First-principles data

r2SCAN+rVV10 gives La<sub>3</sub>Si<sub>2</sub> (P4/mbm, No. 127) a net moment m per formula unit of 0.73 μB.